Calculated properties

formula, symmetry, theory, avg. Bader vol. (Ba) [Å3], avg. Bader vol. (Ca) [Å3], avg. Bader vol. (Ir) [Å3], avg. Bader vol. (O) [Å3]
Ba3CaIrO6, R-3c, DFT-r2SCAN, 23.3, 12.1, 12.2, 14.0